With r2SCAN meta-GGA, we obtain for Sr4CuIn3 in Pmm2, orthorhombic an unscreened plasma energy of the conduction electrons of 2.97 eV, a lowest unscreened intraband plasma energy over electric-field directions of 1.17 eV, a position of the lowest plasmon resonance of 10.03 eV, a −Re(ε)/Im(ε) at a wavelength of 633 nm of 0.39, a solar-weighted absorptance of an optically thick sample of 44 % and a luminous transmittance of a 10 nm thick film of 42 %.

Calculations on SrAu2InGa in P4/nmm, tetragonal with r2SCAN meta-GGA yield a Sr-4d N(EF) per eV per Sr atom of 0.50, an Au-5d N(EF) per eV per Au atom of 0.087, an In-5s N(EF) per eV per In atom of 0.060, an In-5p N(EF) per eV per In atom of 0.62, a Ga-4s N(EF) per eV per Ga atom of 0.056 and a Ga-4p N(EF) per eV per Ga atom of 0.48.